First-principles data

formula, symmetry, system, method, "r2SCAN Boltzmann-transport lattice thermal conductivity κ_lat at 300 K, averaged over x, y and z, with the mass of one element artificially changed [W/(m K)]", "largest eigenvalue of κ_lat (r2SCAN, phonon BTE, T = 300 K, one element's mass altered) [W/(m K)]", "r2SCAN BTE phonon thermal conductivity κ_ph in the direction of poorest heat conduction at 300 K, with one element assigned a different mass [W/(m K)]", ratio of maximum to minimum directional lattice thermal conductivity at 300 K from the Boltzmann transport equation with r2SCAN and an altered atomic mass for one element, "direction-averaged κ_L at 300 K without isotope scattering (r2SCAN phonon BTE, modified atomic mass for one element) [W/(m K)]", "mean relative phonon linewidth at 300 K (BTE, r2SCAN, one element's mass changed) [%]"
HgGa4As4Se, R3m, "temperature: 300, mass of: Hg, mass: 69.7", "Boltzmann equation in r2SCAN, with Hg's mass set to 69.7", 4.63, 5.87, 2.15, 2.73, 4.69, 2.37